When CrSbSe$_{4}$ in C2/m is calculated with r2SCAN+rVV10, the Sb quadrupolar coupling constant C$_{Q}$ (absolute value) is 59.3 MHz and the highest-frequency Sb NQR line is 17.3 MHz. We ran r2SCAN+U on CoCu$_{2}$NaF$_{6}$ in P1 and found that its Co quadrupolar coupling constant C$_{Q}$ (absolute value) is 90.2 MHz and its highest-frequency Co NQR line is 19.2 MHz. We ran r²SCAN on In$_{5}$Co$_{2}$Mg in P4$_{2}$/m and found that its Co quadrupolar coupling constant C$_{Q}$ (absolute value) is 15.4 MHz and its highest-frequency Co NQR line is 2.96 MHz. When CrCsP$_{2}$SeS$_{6}$ in C2 is calculated with r2SCAN+rVV10, the Cr quadrupolar coupling constant C$_{Q}$ (absolute value) is 1.56 MHz, the highest-frequency Cr NQR line is 0.797 MHz, the electric field gradient V$_{zz}$ at P is 2.20 ×10²¹ V/m², the η of the EFG at P is 0.41, the electric field gradient V$_{zz}$ at Se is -47.9 ×10²¹ V/m² and the η of the EFG at Se is 0.47.